Simulation summary

r2SCAN+rVV10 run on body-centered cubic Mo(111)/orthorhombic Sr3As4(010) interface (remark: this method failed a lab check: work of separation) finished: work of separation = 2.47 J/m²
r2SCAN and r2SCAN+rVV10 run on ZnIn2TeSe3 in P1 finished: refractive indices for light polarised (at θ = 87° from z and φ = 135° from x) = 2.690, refractive indices for light polarised (at θ = 29° from z and φ = 40° from x) = 2.696, refractive indices for light polarised (at θ = 61° from z and φ = −134° from x) = 2.770
r2SCAN+rVV10 run on LiIn2GaI4 in P2/m finished: nearest neighbours (Li–I) = 3.09 Å, nearest neighbours (Ga–I) = 3.21 Å, nearest neighbours (In–I) = 3.38 Å
DFT-PBEsol run on SrCaCo4Ga4 in F222, 1:1 superlattice finished: formation energy = -0.24 eV/atom
DFT (r2SCAN) run on TiRh2Al3 in P4/mmm, -0.75% biaxial strain in the (001) plane finished: lowest optical phonon at the zone centre (negative if imaginary) = 118.4 cm⁻¹
r2SCAN+U run on NiFeTeO6 in P42nm finished: electron mass (in the ab plane) = 5.6 m_e, electron mass (along c) = 3.0 m_e
r2SCAN + SOC run on ordoñezite (ZnSb2O6) finished: valence spin splitting = 0.00 meV, valence spin splitting coefficient α = 0.00 eV Å, conduction spin splitting = 0.00 meV, conduction spin splitting coefficient α = 0.00 eV Å
DFT-PBEsol run on HfTaN in P3m1 finished: shear modulus = 130 GPa, Young's modulus = 332 GPa
hybrid DFT (HSE06) run on Rb2H2Te in C2/c finished: calculated band gap = 3.98 eV
r2SCAN + SOC run on cubic Rb3Bi in Fm-3m finished: valence spin splitting = 0.00 meV, valence spin splitting coefficient α = 0.00 eV Å, conduction spin splitting = 0.00 meV, conduction spin splitting coefficient α = 0.00 eV Å
DFT (r2SCAN) run on LuAuAl in P-62m finished: resistivity times mean free path along worst axis = 22.4 ×10⁻¹⁶ Ω m²
DFT (r2SCAN) run on stannite-type Cu2HgGeS4, ε = -2.25% along [110], all other strain components zero finished: energy relative to the unstrained cell = 4.164 meV/atom, uniaxial stress, positive in tension = -3.014 GPa